DFT results

With r²SCAN+rVV10, we obtain for C$_6$H$_5$N$_2$NaO$_6$ [C2] a convex hull distance ΔE$_{hull}$ of 485 meV per atom, a cohesive energy (E$_{coh}$) of 4.75 eV per atom and a density of 1.92 g/cm³.
With r²SCAN+U, we obtain for SrMnO$_2$I [Cmcm] a convex hull distance ΔE$_{hull}$ of 0.0 meV per atom, a density of 4.64 g/cm³ and an E$_{form}$ (SOC) of -2.308 eV per atom.